Calculations on hexagonal zinc indium sulfide (P-3m1) with GW (G0W0 from r²SCAN) yield a calculated band gap E_g of 1.34 eV. Measurements on ZnIn2S4 (phase not stated) find a band gap of 2.99 eV (single crystal, 91 K). Calculations on sodium hexathiohypodiphosphate (C2/m) with r²SCAN yield a calculated band gap E_g of 3.19 eV. Calculations on barium metaplumbate (Imma) with HSE yield a calculated band gap E_g of 0.50 eV. With N12-SX, we obtain for Bi₂CuAuO₂S₂ (P-4m2) (at the lattice parameters of AgCuBi₂O₂S₂) a calculated band gap E_g of 1.01 eV. Calculations on HfCu3 (Pm-3m) with GGA-PBEsol yield a calculated band gap E_g of 0.00 eV. Calculations on BaP (C2/m) with HSE yield a calculated band gap E_g of 0.36 eV. With HSE, we obtain for CuIn5Se8 (C2) a calculated band gap E_g of 1.04 eV. Experimentally, CuIn5Se8 (phase not stated) has an optical gap of 1.32 eV (ordered vacancy compound). With r²SCAN, we obtain for Ti3Ir2Cu (Cmmm) a calculated band gap E_g of 0.00 eV. Calculations on Co₂AgSe₄ (Fd-3m) with HSE yield a calculated band gap E_g of 0.00 eV. With HSE, we obtain for Bi3AsO7 (C2221) a calculated band gap E_g of 2.93 eV. With HSE, we obtain for CdCu₂SiSe₃S (Pmn2₁) a calculated band gap E_g of 1.82 eV. Calculations on CsKCu2C4 (P4/mmm) with GGA-PBEsol yield a calculated band gap E_g of 1.69 eV.